Computed values

1. CaPd2O2(SeO4) (P-1): DFT-r2SCAN unit cell volume 1094 Å³, number of atoms in the cell 80
2. Hf4Zr3TiO4 (Cm, #8): DFT-PBEsol cell volume V (24 atoms) 356.9 Å³
3. Ti4TaAl5 (P4/mmm): PET-OMat-S (machine-learned potential) unit-cell volume 163.5 Å³, number of atoms in the cell 10
4. monoclinic TaNi3: MACE-MPA-0 (machine-learned potential) cell volume (Z = 4) 198.9 Å³
5. HAlO2 (Pmn21): DFT-PBE volume of the conventional unit cell 58.14 Å³, number of formula units Z 2, volume per atom 7.267 Å³
6. Na3PaTe4 (I-43m, #217): r2SCAN+rVV10 unit cell volume (Z = 2) 482.7 Å³, volume per atom 30.17 Å³
7. Ba4HgCdSn2 (R-3m): DFT-r2SCAN unit cell volume (hexagonal axes, 24 atoms) 907.7 Å³, volume per atom 37.82 Å³
8. Cu3BS3 (Cc, #9): DFT-r2SCAN unit cell volume 430.9 Å³, number of formula units Z 4